First-principles data

According to MACE-MPA-0 (machine-learned potential), Al3BNP3 (space group Cm, no. 8) (external pressure of 2 GPa) has a lowest optical phonon at the zone centre (negative if imaginary) of 104.9 cm⁻¹.